Q: What does a model fitted to full electron-phonon transport (PBEsol, on bands fitted to HSE06's) give for CsErTe₂ in R3̄m?
A: The best power factor with holes, as a mean over directions, by a model fitted to full matrix elements is 6.6 μW/(cm K²).

Task: estimate the a model fitted to full electron-phonon transport (PBEsol, on bands fitted to HSE06's, with spin-orbit coupling) result for chalcopyrite CdSiP₂.
Answer: best power factor with holes, as a mean over directions, by a model fitted to full matrix elements 11 μW/(cm K²) and best power factor with electrons, as a mean over directions, by a model fitted to full matrix elements 14 μW/(cm K²)